r2SCAN+rVV10 predicts that C7H4Ag2O6S (space group P-1) has a first-order pressure coefficient of the electronic gap of 24.8 meV/GPa, a computed slope of E<sub>g</sub> versus the natural logarithm of volume of -0.72 eV, a computed derivative of the smallest direct gap with respect to ln V of -0.82 eV and a hydrostatic bulk modulus of 28.9 GPa.
r2SCAN gives Ti<sub>2</sub>Nb<sub>3</sub>Zn<sub>2</sub> (space group C2/m) an electric field gradient V<sub>zz</sub> at Ti of -2.11 ×10²¹ V/m², a η<sub>Q</sub>(Ti) of 0.09, a modulus of the titanium nuclear quadrupole coupling e²Qq/h of 12.6 MHz, a highest Ti NQR frequency of 2.70 MHz, an electric field gradient V<sub>zz</sub> at Zn of 3.72 ×10²¹ V/m² and a η<sub>Q</sub>(Zn) of 0.56.
HSE06 predicts that the Y<sub>Hf</sub>–Al<sub>Hf</sub> center in HfO<sub>2</sub> (space group Pca2<sub>1</sub>) (remark: shallow levels aren't counted) has a lowest stable net charge of -2 e.
r2SCAN+rVV10 predicts that ZnO(10-10) (P6<sub>3</sub>mc) on AlGaN<sub>2</sub>(010) (Pmc2<sub>1</sub>) [wurtzite (10-10)] has a W<sub>sep</sub> of 3.58 J m-2, a closest atomic contact across the interface of 1.92 angstrom and an interface dipole potential step ΔV of -0.0877 eV.
r2SCAN with HSE06 band edges gives F on O's site in AuAsOS (space group P21) (site 2a at 0.08 -0.08 0.47) a ZPL position for hole capture by a center of charge 0 of 1.47 eV, a relaxation energy E<sub>rel</sub> (hole capture, initial charge 0) of 0.32 eV, an avg. phonon energy (h⁺ capture at q = 0) of 51 meV, a crossing-point barrier for nonradiative multiphonon hole capture by the center in charge state 0 of 1.04 eV, a vertical emission energy for radiative hole capture by the 0 state of 1.15 eV and a full width at half maximum of the emission band at 300 K for hole capture at charge 0 of 0.35 eV.
r2SCAN predicts that FeCuSb<sub>2</sub> (space group P-3m1) has a ⟨q<sub>Bader</sub>⟩(Fe) of 0.24 e, a ⟨q<sub>Bader</sub>⟩(Cu) of -0.03 e and a ⟨q<sub>Bader</sub>⟩(Sb) of -0.10 e.
r2SCAN+rVV10 gives Ge<sub>5</sub>SbTe<sub>4</sub> (space group I4/mmm) an ε″ (interband, 3 eV) of 9.7 and an ε″ (interband, 5 eV) of 1.3.
r2SCAN predicts that C<sub>13</sub>P<sub>2</sub> (space group R-3m) has a ΔH<sub>f</sub> of 0.76 eV/atom.
BEEF-vdW predicts that a neutral P interstitial in La3PSe2 (space group C2/m) (36-atom cell, from the pure elements) (remark: doubtful: it includes the strain energy of another functional's geometry) has a formation energy E<sub>f</sub> of 1.64 eV.
r2SCAN predicts that Ti<sub>2</sub>Ir (space group I4/mmm) has a mean atomic volume of 15.2 Å³ per atom.
r2SCAN predicts that Zr<sub>4</sub>Ag<sub>3</sub>AuZn<sub>4</sub> (space group Imm2) has a ΔH<sub>f</sub> of -0.26 eV/atom.
PET-OMat-S (machine-learned potential) gives W<sub>3</sub>Cr<sub>5</sub> (space group P4/mmm) a modulus of rigidity (Hill average) of 115.7 GPa, a VRH-averaged elastic modulus E of 301.3 GPa, an elastic modulus C<sub>11</sub> of 448.6 GPa, an elastic modulus C<sub>12</sub> of 147.3 GPa, an elastic modulus C<sub>13</sub> of 158.5 GPa and an elastic modulus C<sub>33</sub> of 452.4 GPa.
HSE06 predicts that Cd5Pb3S7Te (space group Cm) has a ΔH<sub>f</sub> of -0.56 eV/atom.
r2SCAN predicts that double perovskite Ba<sub>2</sub>ZnOsO<sub>6</sub> has a density of states at the Fermi level of 0.54 per eV per atom.
r2SCAN+rVV10 predicts that KC<sub>4</sub>O<sub>3</sub>SF<sub>9</sub> (space group P-1) has a hole DOS effective mass of 13 mₑ, an effective density of states in the valence band at 300 K of 1.2e+21 per cm³ and an energy spacing of the two uppermost valence bands of 0.04 eV.
r2SCAN shifted to the HSE06 gap gives Sr<sub>2</sub>CaTeO<sub>6</sub> (space group Fm-3m) a direct absorption onset at α = 10 μm⁻¹ of 6.73 eV, a direct absorption coefficient at 589 nm of 0.00 per μm and a η<sub>max</sub> of an ideal 0.5 μm thick solar cell (direct transitions only) of 0.0 %.
r2SCAN shifted to the HSE06 gap + spin-orbit coupling gives Ca<sub>7</sub>H<sub>12</sub>At<sub>2</sub> (space group P-6) an ordinary refractive index at 589 nm of 2.26 and a c-axis refractive index at 589 nm of 2.21.
r2SCAN+rVV10 gives In<sub>5</sub>P<sub>3</sub>S<sub>3</sub> (space group Pmm2) (300 K) a third-order force as a percentage of the second-order force for classical thermal displacements of 19, a 100 × τ<sub>4ph</sub>⁻¹/τ<sub>total</sub>⁻¹ for heat-carrying modes of 31 and a tunnelling contribution as a percentage of thermal conductivity of 2.
r2SCAN+rVV10 predicts that HgAl<sub>2</sub>Te<sub>4</sub> (space group I-4) has a bulk modulus K of 34 GPa.
HSE06 predicts that a Cl<sub>O</sub> center in trigonal LiNbO<sub>3</sub> (remark: further charges may be stable) has a full width at half maximum of the emission band at 300 K for hole capture at charge 0 of 0.66 eV.
r2SCAN+rVV10 gives Ag(PF6)2 (space group P-1) a ⟨q<sub>Bader</sub>⟩(Ag) of 1.37 e, a ⟨q<sub>Bader</sub>⟩(P) of 3.98 e and a ⟨q<sub>Bader</sub>⟩(F) of -0.78 e.
r2SCAN predicts that Mo<sub>3</sub>Mn<sub>3</sub>B<sub>8</sub> (space group Pmm2) has a ΔH<sub>f</sub> of -0.44 eV/atom.
r2SCAN+rVV10 gives PuCl5F (space group Imm2) a ⟨V<sub>Bader</sub>⟩(Pu) of 17.0 Å3, a ⟨V<sub>Bader</sub>⟩(Cl) of 31.3 Å3 and a ⟨V<sub>Bader</sub>⟩(F) of 15.9 Å3.
r2SCAN predicts that a (110)-oriented surface of Heusler Co<sub>2</sub>FeGe (space group Fm-3m) (top layer Co<sub>2</sub>FeGe, then Co<sub>2</sub>FeGe) has a work function φ of 4.74 eV.